DFT results

When Ni6SbTe2 in I4mm is calculated with PBE, the unit cell volume is 279.2 Å³ and the number of atoms in the cell is 18.